We ran r2SCAN+rVV10 shifted to the HSE06 gap on CdSeTeZn (space group R3m) and found that its calculated absorption onset relative to the band gap is 0.09 eV, its photon energy at which the direct absorption coefficient reaches 10 μm⁻¹ is 3.13 eV, its direct optical absorption coefficient α at λ = 589 nm is 3.4 per μm and its limiting efficiency of a 0.5-micrometre-thick solar cell based on the direct absorption spectrum is 26.3 %.
When N4Nb2TiZr (space group Pmmm) is calculated with SevenNet-l3i5 (machine-learned potential), the incompressibility is 276 GPa.
When interstitial H in YMgB5O10 (space group P21/c) is calculated with r²SCAN, the interstitial hydrogen binding energy is -2.74 eV, the relaxation volume Ω_rel of an interstitial hydrogen atom is 1.8 Å^3 and the change in total magnetic moment of the cell on adding one H atom is 1 μ_B.
When CrLiO4Rb (space group P31c) is calculated with r²SCAN (remark: without LO-TO splitting), the ω_max(Γ) is 991 1/cm.
When NiPt5 (space group P4/mmm) is calculated with r²SCAN, the average QTAIM atomic volume of Ni is 9.6 Å^3 and the average QTAIM atomic volume of Pt is 15.6 Å^3.
We ran LDA on Mg4CdS5 (space group R3m) and found that its formation energy from the elements is -1.3 eV atom⁻¹.
When C2SiTi (space group P3m1) is calculated with DD-r2SCANH, the calculated direct band gap is 1.564 eV.
When AuInPtTe3 (space group Cmcm) is calculated with r2SCAN+rVV10, the In 5p orbital occupancy per atom is 1.7, the Te 5s orbital occupancy per atom is 1.8, the band center ε_5s − EF of occupied Te states is -11.70 eV, the Te 5p orbital occupancy per atom is 4.2 and the band center ε_5p − EF of occupied Te states is -3.51 eV.
We ran r²SCAN on Ga2OSc4 (space group I4/mmm) and found that its 450 nm reflectance is 46 %, its 550 nm reflectance is 48 %, its 633 nm reflectance is 49 % and its 650 nm reflectance is 49 %.
We ran r2SCAN+rVV10 shifted to the HSE06 gap on Rb2PoI6 (space group I4/m) and found that its zero-frequency electronic refractive index is 2.40, its electronic part of the relative permittivity (εel) is 5.76, its n(589 nm) is 2.75, its long-wavelength refractive-index anisotropy is 0.061, its Δn at 589 nm is 0.131 and its photon energy at which the direct absorption coefficient reaches 1 μm⁻¹ is 2.62 eV.
We ran HSE06 on Ba3LaIrO6 (space group R-3c) and found that its calculated energy gap is 2.9 eV.
We ran r²SCAN on Ga4La3Rh4 (space group I-43m) and found that its λ_dip (reflectance) is 410 nm and its reflectivity at the dip wavelength is 43 %.
When CaO2Y2 (space group I4/mmm) is calculated with GGA-PBEsol, the formation energy from the elements is -2.4 eV atom⁻¹.
When CuNaO2 (space group C2/m) (evaluated at temperature T = 300 K) is calculated with r²SCAN, the lattice contribution to the thermal conductivity is 19 W/m-K, the lattice thermal conductivity κ_pure of isotopically pure material is 19 W/m-K, the lattice thermal conductivity at a grain size of 100 nm is 14 W/m-K, the lattice component of thermal diffusivity is 6.6 mm²/s, the ρc_v is 2.83 MJ/(m³ K) and the heat-capacity-weighted anharmonic linewidth (% of frequency) is 1.9.
When La3Ge3Cl2 (space group C2/m) is calculated with r2SCAN+rVV10, the elastic constant C44 is 51.9 GPa, the elastic constant C55 is 33.3 GPa, the elastic constant C66 is 35.4 GPa, the elastic constant C15 is 4.4 GPa, the elastic constant C25 is 1.9 GPa and the elastic constant C35 is -3.6 GPa.
We ran r2SCAN+rVV10 on pentaerythritol (C5H12O4) and found that its Pugh's ratio B/G is 2.74, its compressional wave velocity is 4.92 km/s, its vt is 2.44 km/s, its average acoustic velocity is 2.74 km/s, its Debye temp. is 423 K and its theoretical minimum κL is 1.5 W/m-K.
When Ga4Sb2SnTe (space group I-42m) (temperature: 600, bands: hse06, doping: 19) is calculated with Boltzmann transport at a constant relaxation time (r2SCAN's bands fitted to HSE06's, with spin-orbit coupling), the p-type Seebeck coefficient S (10¹⁹ cm⁻³, 600 K, CRTA) is 305 uV/K, the conductivity effective mass m*c for 10¹⁹ cm⁻³ p-type doping at 600 K is 0.36 m0, the Fermi surface complexity factor at a hole concentration of 10¹⁹ cm⁻³ and 600 K is 1.8, the power factor S²σ at optimal hole doping at 600 K for a relaxation time of 10 fs is 14.3 μW/(cm K²), the p-type PF_max (best axis, 600 K, τ = 10 fs) is 14.5 μW/(cm K²) and the best-to-worst-axis S²σ ratio at 600 K, at the hole concentration that maximizes the best-axis S²σ is 1.0.
We ran r2SCAN+rVV10 on Pbcn Mo2C(111) on I-42d SiO2(001) and found that its shortest distance across the interface is 1.91 angstrom and its interfacial dipole is -4.82 eV.
We ran r2SCAN+rVV10 with HSE06 band edges on MoSTe/tungsten sulfoselenide bilayer and found that its conduction band offset of MoSTe with respect to WSeS is 0.670 eV.
We ran r²SCAN on the (01-12) facet of PoSc (space group R-3m) and found that its surface energy γ is 0.5 J m⁻².
We ran optB88-vdW on Mg3Y3RhCuZn (space group P-62c) and found that its electronic DOS in a window of about ±0.4 eV centered on the Fermi energy is 0.728 states/eV per atom.
We ran PET-OMat-S (machine-learned potential) on FeRh2In (space group Fm-3m) and found that its mean atomic volume is 15 A^3/atom.
We ran r2SCAN with HSE06's shift on amorphous Si28.5B6.7O60.3N4.5 (remark: a learned potential made the glass) and found that its calculated Tauc gap is 6.883 eV and its n at 633 nm is 1.489.
We ran r2SCAN+rVV10 on AgBr6CdK2 (space group P2_1/c) and found that its K-site Vzz is -0.71 ×10²¹ V/m², its asymmetry parameter of the electric field gradient at K is 0.35, its size of the K NMR quadrupolar coupling CQ is 1.04 MHz, its maximum potassium nuclear quadrupole resonance (NQR) frequency is 0.529 MHz, its Ag-site Vzz is -6.19 ×10²¹ V/m² and its asymmetry parameter of the electric field gradient at Ag is 0.08.
We ran r2SCAN+rVV10 on NiN2Se2 (space group C2/m) and found that its Ni 3d orbital occupancy per atom is 8.5, its occupied Ni 3d band center relative to the valence band maximum is -3.07 eV, its N 2p orbital occupancy per atom is 3.0, its occupied N 2p band center relative to the valence band maximum is -7.10 eV, its Se 4p orbital occupancy per atom is 4.3 and its occupied Se 4p band center relative to the valence band maximum is -3.43 eV.
We ran r2SCAN+U on olivine MgMnO4Si (evaluated at temperature T = 300 K) and found that its force from third-order IFCs as % of that from second-order IFCs at classical thermal displacements is 14, its four-phonon percentage of the total scattering rate of heat-carrying phonons is 6 and its coherences' conductivity κC as a percentage of total lattice thermal conductivity is 8.
We ran r²SCAN on Cu2Sc2Zn3 (space group C2/m) (remark: metallic, and in good metals electrons carry most of the heat) and found that its Pugh's ratio B/G is 2.28, its compressional wave velocity is 5.05 km/s, its vt is 2.66 km/s, its average acoustic velocity is 2.97 km/s, its Debye temp. is 353 K and its theoretical minimum κL is 0.92 W/m-K.
We ran r2SCAN+U on CaLaMnFeO6 (space group Pc) and found that its average QTAIM atomic volume of Ca is 11.5 Å^3, its average QTAIM atomic volume of La is 16.9 Å^3, its average QTAIM atomic volume of Mn is 6.6 Å^3, its average QTAIM atomic volume of Fe is 7.1 Å^3 and its average QTAIM atomic volume of O is 11.8 Å^3.
When K2CdSnS4 (space group C2) (+1.6% uniaxial strain along [010]) is calculated with GGA-PBEsol, the lowest zone-centre optic mode frequency (negative when imaginary) is 55.51 1/cm, the one-third of the trace of the high-frequency dielectric tensor is 4.674 and the directionally averaged long-wavelength refractive index is 2.162.
We ran r²SCAN on Cu2RhTi3 (space group P4/mmm) and found that its mean atomic volume is 14 A^3/atom.
When a C-for-As substitution in chalcopyrite Ga0.5Al0.5As is calculated with HSE06, the (0/−) defect level above the top of the valence band is 0.05 eV and the (0/−) defect level below the bottom of the conduction band is 2.03 eV.
When Br8Mn2RbTl (space group P-3) is calculated with r2SCAN+U+rVV10, the mean atomic volume is 32 A^3/atom.